GGA-PBEsol predicts that SrAl2Ge2O8 [P-3] has a G_H of 34.05 GPa, a polycrystalline Young's modulus (Hill) of 90.63 GPa, a C11 of 152.8 GPa, a C12 of 78.50 GPa, a C13 of 55.52 GPa and a C33 of 127.2 GPa.

PET-OMat-S (machine-learned potential) predicts that rhombohedral KYIn2Br6 [R3, #146] has a G_H of 3.49 GPa, a polycrystalline Young's modulus (Hill) of 9.51 GPa, a C11 of 18.63 GPa, a C12 of 12.92 GPa, a C13 of 8.68 GPa and a C33 of 11.95 GPa.

GGA-PBEsol gives monoclinic ordered Ga0.5Al0.5P [P2/m, #10] a G_H of 46.75 GPa, a polycrystalline Young's modulus (Hill) of 116.9 GPa, a Hill-averaged Poisson ratio of 0.250, a Vickers hardness (empirical model) of 7.060 GPa and a longitudinal acoustic velocity (polycrystalline average) of 6.626 km s⁻¹.

SevenNet-0 (machine-learned potential) predicts that monoclinic ScInNb2O8 [P2_1, #4] ((2+2) SL) has a G_H of 52.97 GPa, a polycrystalline Young's modulus (Hill) of 142.1 GPa, a Hill-averaged Poisson ratio of 0.341, a longitudinal acoustic velocity (polycrystalline average) of 6.437 km s⁻¹, a transverse wave speed c_T in a polycrystalline solid of 3.161 km s⁻¹ and an elastic Debye temperature θ_D of 457.1 K.